Calculated properties

Q: What does r²SCAN+rVV10 give for HgSiSe2 (I4/mcm)?
A: The DOS at E$_{F}$ with SOC is 0.17 per eV per atom.

Q: What does r²SCAN+rVV10 give for C$_{14}$H$_{10}$BrN$_{3}$O$_{3}$ (P1)?
A: The electron effective mass m$_{n}$* (density of states) is 9.6 m₀, the N$_{C}$ (300 K) is 7.4e+20 per cm³, the energy of the next conduction band above the lowest one is 0.81 eV, the m$_{h}$ is 4.6 m₀, the hole density-of-states effective mass is 5.3 m₀ and the effective valence band density of states (300 K) is 3.1e+20 per cm³.

Task: estimate the r²SCAN+rVV10 result for Pm6CoBr10 (P-1).
Answer: volume 32.3 A^3/atom

Task: estimate the r²SCAN result for Y$_{2}$CuTiS$_{5}$ (Cmc2$_{1}$).
Answer: volume 18.7 A^3/atom